At the DFT (r2SCAN) level, Ti₂IrZn₂ (No. 65) shows a formation enthalpy of -0.48 eV/atom. According to DFT (r2SCAN), Ba₃In₂ (No. 96) has a formation enthalpy of -0.49 eV/atom. At the PET-OMat-S (machine-learned potential) level, SrZrAg2 (P4/mmm) shows a formation enthalpy of -0.07 eV/atom. According to DFT (LDA), V₄N (No. 65) (remark: doubtful: it includes the strain energy of another functional's geometry) has a formation enthalpy of -0.69 eV/atom. According to PET-OMat-S+D3(BJ) (machine-learned potential), CdHg6SeTeS5 (Cm) has a formation enthalpy of -0.23 eV/atom. At the r2SCAN+U+rVV10 level, CuReO₄ (No. 147) shows a formation enthalpy of -1.42 eV/atom. At the DFT (r2SCAN) level, Sc₂Ir₂B (No. 62) shows a formation enthalpy of -0.84 eV/atom. At the DFT-PBEsol level, NaCu₂VS₄ (No. 111) shows a formation enthalpy of -0.76 eV/atom. At the DFT (r2SCAN) level, La3Ni4In4 (Immm) shows a formation enthalpy of -0.43 eV/atom. According to DFT (r2SCAN), CaCoH3 (Pm-3m) has a formation enthalpy of -0.52 eV/atom. According to r2SCAN+U+rVV10, TlMnAuCl₆ (No. 5) has a formation enthalpy of -0.94 eV/atom. According to r2SCAN+rVV10, C₁₀H₉ClO₃ (No. 2) has a formation enthalpy of -0.31 eV/atom.